1. tetragonal Mo5Si3 (space group I4/mcm), at 600 K: r²SCAN median mean free path of heat-carrying phonons 32 nm, median group speed of heat-conducting phonon modes 3.6 km/s, median heat-carrier lifetime 8.1 ps
2. V$_9$Te$_5$Se$_3$ (space group P1, triclinic): BEEF-vdW (remark: doubtful: it includes the strain energy of another functional's geometry) E$_f$ -0.37 eV per atom
3. Pd$_3$Cu$_2$Ge (space group Cmmm, orthorhombic): PBEsol atomic volume 13.4 Å^3/atom
4. K$_3$PuP$_2$S$_8$ (space group P2$_1$/c, monoclinic): r2SCAN+rVV10 largest sphere-integrated spin magnetic moment 4.79 Bohr magnetons, avg. spin splitting (VBM − 1 eV to VBM) 0.000 eV, average spin splitting within 1 eV above the conduction band minimum 0.00 eV, energy difference E$_{non}$-AM − E$_{AM}$ between the most stable non-altermagnetic and altermagnetic orders 0.0 meV per magnetic atom
5. LuHgIn(20-21) surface (space group P-62m, hexagonal): r²SCAN surface energy 0.94 J/m²
6. YScC$_3$N$_6$ (space group P2$_1$/m, monoclinic), 2 + 2 superlattice: HSE06 median optical excitation energy 7.832 eV
7. Na$_2$Si$_3$O$_7$·H$_2$O (space group P2$_1$/c, monoclinic), Na 1s core level: HSE06 binding energy E$_B$ (E$_{VBM}$ = 0) 1066.98 eV
8. ordered In$_{0.25}$Al$_{0.75}$As (space group P-43m, cubic): r²SCAN phonon frequency ω of the mode with the highest Raman intensity 213 1/cm, percentage contribution of the strongest mode to the total integrated Raman intensity 32, scattering efficiency of the strongest Raman line 850 ×10⁻⁹ per cm per sr, combined scattering efficiency of all Raman-active modes 2700 ×10⁻⁹ per cm per sr, average ion-clamped dielectric constant 8.98